We ran r2SCAN+rVV10 on GaZnBa₃ [Cmcm] and found that its interband imaginary permittivity ε″ at 0.5 eV is 51, its interband imaginary permittivity ε″ at 0.75 eV is 40, its interband imaginary permittivity ε″ at 1 eV is 32, its interband imaginary permittivity ε″ at 1.25 eV is 22, its interband imaginary permittivity ε″ at 1.5 eV is 16 and its interband imaginary permittivity ε″ at 2 eV is 14.

We ran r2SCAN+rVV10 on AlBiS [C2/m] and found that its interband imaginary permittivity ε″ at 0.5 eV is 0.12, its interband imaginary permittivity ε″ at 0.75 eV is 0.52, its interband imaginary permittivity ε″ at 1 eV is 1.0, its interband imaginary permittivity ε″ at 1.25 eV is 1.5, its interband imaginary permittivity ε″ at 1.5 eV is 1.1 and its interband imaginary permittivity ε″ at 2 eV is 0.21.

We ran r²SCAN on Ti2FeNi [Fm-3m] and found that its interband imaginary permittivity ε″ at 0.5 eV is 39, its interband imaginary permittivity ε″ at 0.75 eV is 22, its interband imaginary permittivity ε″ at 1 eV is 21, its interband imaginary permittivity ε″ at 1.25 eV is 25, its interband imaginary permittivity ε″ at 1.5 eV is 21 and its interband imaginary permittivity ε″ at 2 eV is 21.

We ran r²SCAN on PtPd₅Fe₄ [P4/mmm] and found that its interband imaginary permittivity ε″ at 3 eV is 12 and its interband imaginary permittivity ε″ at 5 eV is 5.7.

When AuRuSc₂ [Fm-3m] is calculated with r²SCAN, the interband imaginary permittivity ε″ at 3 eV is 11 and the interband imaginary permittivity ε″ at 5 eV is 8.7.

When OsCe₂N₃ [Immm] is calculated with r²SCAN, the interband imaginary permittivity ε″ at 3 eV is 7.1 and the interband imaginary permittivity ε″ at 5 eV is 6.5.

When Zr₃AlN₂ [P6₃/mmc] is calculated with r²SCAN, the interband imaginary permittivity ε″ at 3 eV is 12 and the interband imaginary permittivity ε″ at 5 eV is 5.6.

When IrNiSc₂ [Fm-3m] is calculated with r²SCAN, the interband imaginary permittivity ε″ at 0.5 eV is 32, the interband imaginary permittivity ε″ at 0.75 eV is 51, the interband imaginary permittivity ε″ at 1 eV is 34, the interband imaginary permittivity ε″ at 1.25 eV is 20, the interband imaginary permittivity ε″ at 1.5 eV is 12 and the interband imaginary permittivity ε″ at 2 eV is 8.0.

We ran r²SCAN on ZnPt₂W [P4/mmm] and found that its interband imaginary permittivity ε″ at 3 eV is 18 and its interband imaginary permittivity ε″ at 5 eV is 10.

When Ga₂Rh₃Fe [P4/mmm] is calculated with r²SCAN, the interband imaginary permittivity ε″ at 3 eV is 18 and the interband imaginary permittivity ε″ at 5 eV is 5.8.

When Ga₃Ru₂Sr [Cmcm] is calculated with r²SCAN, the interband imaginary permittivity ε″ at 3 eV is 6.2 and the interband imaginary permittivity ε″ at 5 eV is 6.5.

When InLa₅Te₄ [I4/m] is calculated with r2SCAN+rVV10, the interband imaginary permittivity ε″ at 0.5 eV is 25, the interband imaginary permittivity ε″ at 0.75 eV is 14, the interband imaginary permittivity ε″ at 1 eV is 17, the interband imaginary permittivity ε″ at 1.25 eV is 13, the interband imaginary permittivity ε″ at 1.5 eV is 10 and the interband imaginary permittivity ε″ at 2 eV is 7.8.